DFT results

Compound & Symmetry & System & Method & Result \\
\hline
ordered Hf0.25Zr0.75 & P63/mmc & (0001) face, slab: large & RPBE & adsorption energy of CO by RPBE -2.495 eV \\
TaCuGe & Pnma & - & DFT-r2SCAN & density of states within about 0.4 eV of the Fermi level 0.214 states/eV per atom \\
Na2AgPdBr6 & P1 & - & r2SCAN+rVV10 & nearest neighbours (Pd–Br) 2.56 Å; nearest neighbours (Ag–Br) 2.70 Å; nearest neighbours (Na–Br) 2.89 Å \\
Fe2VO4F & I41/amd & - & r2SCAN+U & calculated band gap 1.6 eV \\